Simulation summary

Crystal  Space group  Functional  Result
Hg3AsS4Cl  P63mc  DFT (r2SCAN)  computed least direct gap 2.13 eV
BaBeGe2Te6  P1, triclinic  HSEsol  computed least direct gap 1.49 eV; density 5.58 g/cm³